Calculated properties

Cs₂K₂AuBi (space group #63), element: Cs | a learned potential, harmonic, on a structure that the potential relaxed and DFT didn't | upper edge divided by lower edge of the lowest-frequency gap in the phonon spectrum computed with a machine-learning force field (1 without a gap) 1.15 | E_ZP (ML potential) 11.6 meV per atom | harmonic lattice entropy at 298 K from ML force field phonons 352.2 J/(mol K) | average vibrational frequency of Cs from a machine-learning potential 48 cm-1
Cs2LuCrS4 (space group R-3m) | harmonic phonons (r2SCAN+rVV10, with PBE+U's Born charges) | ratio of the frequencies just above and just below the lowest phonon gap in r2SCAN (1 for a gapless spectrum) 1 | zero-point energy (r2SCAN) 32.3 meV per atom | vibrational contribution to the entropy at 298 K using the r²SCAN functional 273.6 J/(mol K) | r2SCAN harmonic phonon heat capacity at 298 K 185.6 J/(mol K)